With r²SCAN, we obtain for Ag3RhHfO5 (No. 36) a total magnetic moment of 0.00 μB per formula unit. With r²SCAN, we obtain for MgHfZr (Cmcm) a net moment per formula unit of 0.00 μB. With PBE, we obtain for YRu2 (Fd-3m) a total spin moment of 0.00 μB per formula unit. With r2SCAN+D4, we obtain for HIClO (No. 2) a net magnetic moment of 0.00 μB per formula unit. Calculations on MnZr3O8 (No. 166) with r2SCAN+rVV10 (remark: another spin order may be lower) yield a net moment of 3.0 μB/formula unit. With r²SCAN, we obtain for RuAs (Pnma) a magnetic moment of 0.00 μB per formula unit. With r2SCAN+rVV10, we obtain for Ba3ScSb3 (No. 14) a total magnetic moment of 0.00 μB/formula unit. With r²SCAN, we obtain for Ca2Zr2S5 (No. 164) a magnetic moment of 0.00 μB/formula unit.